{"compound": "SrAg2TeSe", "space_group": "P3m1", "method": "r2SCAN+rVV10 and r2SCAN", "longitudinal e_max [C/m²]": 0.19, "effective d_33 along the optimum direction [pC/N]": 6.6, "largest piezoelectric shear constant d [pC/N]": 12.6, "absolute value of the hydrostatic piezoelectric charge coefficient [pC/N]": 1.8, "largest longitudinal open-circuit electric field per unit uniaxial stress [mV m/N]": 53.6, "maximum k_t² [%]": 0.4}